Simulation summary

NbCrAlC in P63mc, No. 186 | GGA-PBEsol | unit cell volume (8 atoms) 100.8 Å³
Ti4TaAl3 in P4/mmm | r²SCAN | unit cell volume 131.3 Å³ | number of formula units Z 1
MnBe6C2N2 in R-3m | r²SCAN | unit cell volume (hexagonal axes) 240.9 Å³ | number of atoms in the cell 33
Hf2Zr4BC3 in C2, No. 5 | HSE12s | unit cell volume 313.6 Å³ | number of atoms in the cell 20 | volume per atom 15.68 Å³